DFT results

Lu2TaNbSe8 [C2] was studied in BEEF-vdW, where its cell volume equals 599.7 Å³ and its number of formula units Z equals 2. Within HSE, YAgS2 [P3m1] is found to have a unit cell volume (Z = 1) of 93.99 Å³. Mg3CdTe4 [P-43m] was studied in PET-MAD-S 1.6 (machine-learned potential), where its conventional cell volume equals 272.5 Å³ and its number of formula units Z equals 1. Ba2ZrTiO6 [Fm-3m] was studied in LAK, where its unit cell volume equals 565.0 Å³ and its number of atoms in the cell equals 40. Cd5Zn2Se7 [R3m] was studied in Stillinger-Weber (force field), where its volume of the unit cell (hexagonal axes, 42 atoms) equals 1098 Å³. Within r²SCAN, PdAu4Cu3Sn4 [C2/m] is found to have a volume of the conventional unit cell of 439.5 Å³ and a number of atoms in the cell of 24. TaPtSe4 [P2/m] was studied in rVV10, where its unit cell volume equals 140.9 Å³ and its number of atoms in the cell equals 6. Within GGA-PBEsol, antifluorite Mg2Sn [Fm-3m] is found to have a volume of the conventional unit cell (12 atoms) of 305.4 Å³. Within PET-OMat-S (machine-learned potential), Ta4AgPd5 [Cmmm] is found to have a volume of the unit cell (20 atoms) of 328.0 Å³ and a volume per atom of 16.40 Å³. TaTiCo3Ru3 [Pm] was studied in r²SCAN, where its volume of the conventional unit cell equals 103.5 Å³ and its number of atoms in the cell equals 8. Ga4AlAs2Sb3 [Imm2] was studied in r²SCAN, where its cell volume V equals 527.2 Å³, its number of atoms in the cell equals 20 and its volume per atom equals 26.36 Å³. Within r²SCAN, TaAu5 [C2/m] is found to have a unit cell volume (12 atoms) of 211.5 Å³ and a volume per atom of 17.62 Å³. LaInO [P4/nmm] was studied in r²SCAN, where its volume of the unit cell equals 143.6 Å³ and its number of atoms in the cell equals 6. Within BEEF-vdW, Cd3Pt4Al [I4/mmm] is found to have a volume of the conventional unit cell of 275.9 Å³ and a number of atoms in the cell of 16. Au2HgGeS2Te2 [C2] was studied in PBEsol+D3(BJ), where its unit cell volume equals 394.3 Å³ and its number of atoms in the cell equals 16. Within GGA-PBEsol, KRb2Cu3P2 [R-3m] is found to have a unit cell volume (hexagonal axes, Z = 3) of 583.3 Å³ and a volume per atom of 24.30 Å³. AlB2N3 [P3m1] was studied in GGA-PBEsol, where its volume of the conventional unit cell (Z = 1) equals 44.27 Å³. Within SCAN+rVV10, In2S3 [C2/m] is found to have a conventional cell volume (Z = 4) of 454.6 Å³ and a volume per atom of 22.73 Å³. Within vdW-DF-cx, Sb2S3 [R-3m] is found to have a volume of the conventional unit cell (hexagonal axes) of 362.8 Å³, a number of formula units Z of 3 and a volume per atom of 24.19 Å³. SiPd2 [I4/mmm] was studied in r²SCAN, where its volume of the conventional unit cell equals 84.31 Å³, its number of formula units Z equals 2 and its volume per atom equals 14.05 Å³. C3Si3N8 [Pm] was studied in GGA-PBEsol, where its unit cell volume equals 114.5 Å³ and its number of formula units Z equals 1. NbF5 [C2/m] was studied in r²SCAN+D4, where its conventional cell volume (48 atoms) equals 665.8 Å³. Within r²SCAN, Y5HfN5 [C2/m] is found to have a cell volume V of 338.4 Å³, a number of formula units Z of 2 and a volume per atom of 15.38 Å³. Within GGA-PBEsol, AgSn [I41/amd] is found to have a unit cell volume of 167.4 Å³, a number of atoms in the cell of 8 and a volume per atom of 20.92 Å³.